Computed values

Mg(0001)–RuSi(110) (caesium chloride structure) interface
functional: r²SCAN+rVV10
work of interfacial separation per unit area: 2.18 J/m^2
metal–substrate work of adhesion W_a (not exceeding 2σ_metal): 1.33 J/m^2
Young–Dupré contact angle: 0 degrees
equilibrium interfacial distance d_0: 2.33 Å

K3LiSi4 (space group Pnma), (010) surface, terminated by half a layer of Li, with K beneath, from the bulk band edges
functional: r²SCAN
surface EA: 0.97 eV

Na2AmAtO6 (space group R-3)
functional: r²SCAN shifted to the HSE06 gap
index of refraction at 589 nm for light polarized perpendicular to the c-axis: 3.46
n (E ∥ c, λ = 589 nm): 4.06

CdInSbTe (space group R3m), C on Sb's site
functional: r²SCAN+rVV10 with HSE06 band edges
trap level E_t − E_v (0/-): 0.03 eV
trap depth E_c − E_t (0/-): 0.78 eV

SrCaP2 (space group P-62m), substitutional nitrogen impurity at the phosphorus site, 4h position, fractional coordinates 1/3, 2/3, 0.31
functional: r²SCAN+rVV10 with HSE06 band edges
remark: further charges may be stable
ZPL energy for electron capture by the +1 charge state: 0.85 eV
Franck–Condon shift for electron capture at charge +1: 0.30 eV
average phonon energy for electron capture in charge state +1: 46 meV
lower bound on the Huang–Rhys factor S for electron capture in charge state +1: 6.6
classical energy barrier to non-radiative electron capture by the defect in charge state +1: 0.25 eV
luminescence band maximum for radiative capture of an electron by the defect with charge +1: 0.55 eV

C12H28NiP2Se4 (space group P21/c)
functional: HSE
remark: doubtful
orientationally averaged effective hole mass (harmonic average): 4.790 m0

Ca3AuN (space group Pm-3m)
functional: HSE03+SOC
mean density of states in a window of roughly ±0.2 eV centred on E_F: 0.361 states/eV per atom

amorphous As13Sb10Te77
functional: r²SCAN+rVV10
mass density: 5.695 g/cc
⟨CN⟩: 2.420
average bond length: 2.806 Å
ΔE_f: 0.090 eV per atom

K2HOCl (space group P21/m)
functional: GGA-PBEsol
conduction-band effective mass: 0.45 m0

LiMnIrO6 (space group P-31c)
functional: HSE
remark: doubtful
theoretical bandgap energy: 0.00 eV

SiS (space group Imma)
functional: r²SCAN+D3(BJ)
ρ: 2.115 g/cc
average nearest-neighbor distance: 2.147 Å
cell length a: 3.307 Å
cell length b: 3.919 Å
length of lattice vector c: 14.58 Å
mean distance between the sulfur site and the 2 closest atoms: 2.147 Å
observed: SiS (phase not stated): density = 1.853 g/cm³ (288 K)

La3Pd2Ag9 (space group Immm)
functional: r²SCAN
R at λ = 450 nm: 46 %
R at λ = 550 nm: 49 %
R at λ = 633 nm: 57 %
R at λ = 650 nm: 58 %

La2Pt4GaAs3 (space group P-4m2)
functional: r²SCAN
ρλ along the worst axis: 26.3 ×10⁻¹⁶ Ω m²

InB3P2As2 (space group Amm2)
functional: r²SCAN
formation energy from the elements: 0.12 eV per atom

Sr2MnNi3As4 (space group P-4m2)
functional: r²SCAN
main component V_zz of the EFG tensor at Sr: 0.81 ×10²¹ V/m²
asymmetry parameter η of the Sr EFG tensor: 0.68
Sr quadrupolar coupling magnitude: 5.95 MHz
highest-frequency Sr NQR line: 0.953 MHz
main component V_zz of the EFG tensor at Mn: 1.26 ×10²¹ V/m²
asymmetry parameter η of the Mn EFG tensor: 0.00

MgLa2VO6 (space group R-3)
functional: PET-OMat-S (machine-learned potential)
lowest q = 0 optical phonon frequency ν_opt (minus sign if imaginary): 44.08 1/cm